[r²SCAN] SrPtP (P2₁/c, monoclinic): density ρ = 7.47 g cm⁻³, ΔE vs. competing phases = 68 meV atom⁻¹, E_coh = 4.81 eV atom⁻¹, density of states at the Fermi energy = 0.06 per eV per atom
[r²SCAN] Li₂MgNi₃N₃ (P-62m, hexagonal): density ρ = 3.63 g cm⁻³, ΔE vs. competing phases = 163 meV atom⁻¹, E_coh = 3.90 eV atom⁻¹, density of states at the Fermi energy = 0.28 per eV per atom
[PBEsol] Au₂GaAl₃ (P-4m2, tetragonal): density ρ = 8.33 g cm⁻³, density of states at the Fermi energy = 0.30 per eV per atom
[r2SCAN+rVV10] BaYAgTe₃ (Cmcm, orthorhombic): density ρ = 6.19 g cm⁻³, ΔE vs. competing phases = -32 meV atom⁻¹, E_coh = 4.37 eV atom⁻¹
[r2SCAN+rVV10] BaThO₃ (Pnma, orthorhombic): density ρ = 7.66 g cm⁻³, ΔE vs. competing phases = 16 meV atom⁻¹, E_coh = 7.10 eV atom⁻¹; vs observed: BaThO3 (cubic perovskite, Pm-3m): density 7.63 g/cm³ (theoretical density)
[r²SCAN] Ba3Ga4Ge2H4 (P3m1): density ρ = 5.38 g cm⁻³, ΔE vs. competing phases = 8 meV atom⁻¹, density of states at the Fermi energy = 0.02 per eV per atom
[r2SCAN+rVV10] β-GaSe (P6₃/mmc, hexagonal): density ρ = 5.02 g cm⁻³, ΔE vs. competing phases = -90 meV atom⁻¹, E_coh = 3.54 eV atom⁻¹; vs observed: density 5.03 g/cm³ (hexagonal)
[r²SCAN] λ-Ta2O5 (Pbam): density ρ = 8.51 g cm⁻³, ΔE vs. competing phases = 22 meV atom⁻¹, E_coh = 7.37 eV atom⁻¹; vs observed: Ta2O5 (phase not stated): cohesive energy 7.16 eV per atom (atomization enthalpy at 298 K, from measured heats, thermochemical cycle); Ta2O5 (α, orthorhombic (low)): density 8.3 g/cm³
[r2SCAN+D4] Hg₄As₂ICl (Pmma, orthorhombic): density ρ = 7.16 g cm⁻³, ΔE vs. competing phases = 31 meV atom⁻¹
[r2SCAN+rVV10] Mn₅Rh₄Te₄ (P-43m, cubic): density ρ = 8.39 g cm⁻³, E_coh = 4.26 eV atom⁻¹, density of states at the Fermi energy = 0.304 per eV per atom
[r²SCAN] PbCd5Ti7O20 (P1): density ρ = 6.26 g cm⁻³, ΔE vs. competing phases = 75 meV atom⁻¹, E_coh = 5.51 eV atom⁻¹
[rev-vdW-DF2] La₂GeI₂ (R-3m, rhombohedral): density ρ = 5.41 g cm⁻³, ΔE vs. competing phases = -10 meV atom⁻¹
[r²SCAN] W₂Ni₃Si (R-3m, rhombohedral): density ρ = 13.18 g cm⁻³, ΔE vs. competing phases = -19 meV atom⁻¹, E_coh = 6.07 eV atom⁻¹, density of states at the Fermi energy = 0.56 per eV per atom
[r²SCAN] CaU₄O₁₃ (P-1, triclinic): density ρ = 7.10 g cm⁻³, E_coh = 6.63 eV atom⁻¹
[r²SCAN] KSb5O12 (R3m): density ρ = 5.06 g cm⁻³, E_coh = 4.18 eV atom⁻¹
[PBE] LiMnPO₄ (Cmcm, orthorhombic): density ρ = 3.48 g cm⁻³, ΔE vs. competing phases = 23 meV atom⁻¹, E_coh = 5.14 eV atom⁻¹; vs observed: LiMnPO4 (lithiophilite, Pnma): density 3.34 g/cm³ (printed as specific gravity)
[r²SCAN] Ti5AlSb3 (P63/mcm): density ρ = 6.51 g cm⁻³, E_coh = 4.41 eV atom⁻¹, density of states at the Fermi energy = 0.587 per eV per atom
[r2SCAN+rVV10] K3OBr (Pm-3m): density ρ = 2.59 g cm⁻³, ΔE vs. competing phases = 3 meV atom⁻¹, E_coh = 2.94 eV atom⁻¹
[r²SCAN] Lu₂MnPt₂ (Cmce, orthorhombic): density ρ = 13.23 g cm⁻³, ΔE vs. competing phases = 55 meV atom⁻¹, E_coh = 5.70 eV atom⁻¹, density of states at the Fermi energy = 0.47 per eV per atom
[r2SCAN+U+rVV10] MnBr₂ (I-42d, tetragonal): density ρ = 3.86 g cm⁻³, ΔE vs. competing phases = 90 meV atom⁻¹; vs observed: MnBr2 (P-3m1): density 4.38 g/cm³ (given as specific gravity)
[PBE] CaMgFeH₆ (F-43m, cubic): density ρ = 2.76 g cm⁻³, ΔE vs. competing phases = 18 meV atom⁻¹, E_coh = 2.84 eV atom⁻¹
[r²SCAN] CaGaSi (P6₃/mmc, hexagonal): density ρ = 3.55 g cm⁻³, ΔE vs. competing phases = -2 meV atom⁻¹, E_coh = 3.73 eV atom⁻¹, density of states at the Fermi energy = 0.39 per eV per atom
[r²SCAN] Mn₂FeZnN (P4/mmm, tetragonal): density ρ = 6.85 g cm⁻³, E_coh = 3.75 eV atom⁻¹, density of states at the Fermi energy = 0.26 per eV per atom
[r²SCAN] KP₂N₃F₂ (P31m, trigonal): density ρ = 2.77 g cm⁻³, ΔE vs. competing phases = -26 meV atom⁻¹, E_coh = 4.48 eV atom⁻¹